Simulation summary

hybrid DFT (HSE06) predicts that Cs2Mn3S4 (cesium manganese sulfide) in Ibam, no. 72 has a high-frequency dielectric constant of 4.30, a RI of 2.07, a refractive index anisotropy (Δn) of 0.133, an optical reflectivity at photon energies below E_g of 0.122 and an electronic contribution to the polarizability of 29.0 Å³ per formula unit. DFT (r2SCAN) predicts that Zn2AsPO7 in Cm, no. 8 (remark: has imaginary modes) has a high-frequency dielectric constant of 3.23, a RI of 1.80, a refractive index anisotropy (Δn) of 0.033, an optical reflectivity at photon energies below E_g of 0.081, an electronic contribution to the polarizability of 12.8 Å³ per formula unit and a maximum polar-mode LO frequency ω_LO of 1193 cm-1.